Simulation summary

C15H23NO (space group C2)
functional: r2SCAN+rVV10
C 2p orbital occupancy per atom: 2.9
band center ε_2p − E_VBM of occupied C states: -4.55 eV
H 1s orbital occupancy per atom: 0.7
band center ε_1s − E_VBM of occupied H states: -4.94 eV
O 2p orbital occupancy per atom: 4.7
band center ε_2p − E_VBM of occupied O states: -3.79 eV

Mg5Pd4Au (space group P4/mmm)
functional: r²SCAN
energy width ΔE of the hyperbolic window: 0.00 eV
average interband dielectric loss factor ε″ over the 800–2500 nm band: 29

KCaBe2(BO3)2F (space group P-31c), (0001) surface, ending in KF over Be, from the bulk band edges
functional: HSE
surface ionization potential (IP): 5.6 eV

RhSF (space group P3m1)
functional: r2SCAN+rVV10
effective mass of electrons: 1.60 m0